First-principles data

formula	space group	system	theory	remark	result
ZrMo2O8	P-3m1	-1% uniaxial strain along [1-100]	DD-RSH-CAM	doubtful: the step to a band edge, which was taken from another method's bands, may not hold here	theoretical minimum direct band gap 6.262 eV
B3N2As	P3m1	P = 4 GPa	WC	-	N(E) within ~0.2 eV of EF 0.084 states/eV per atom
RaLaZnRuO6	Cm	-	r2SCAN shifted to the HSE06 gap	-	theoretical energy difference ΔE (absorption onset minus band gap) 0.10 eV; direct absorption onset at α = 10 μm⁻¹ 2.94 eV; α_dir(589 nm) 0.00 per μm; photovoltaic efficiency limit of a 0.5 μm film from direct optical transitions 8.9 %
magnesium sulphide	P4_2/mnm	-	DFT-r2SCAN	-	magnitude of e²qQ/h at the S site 1.44 MHz; highest nuclear quadrupole resonance frequency of sulfur 0.724 MHz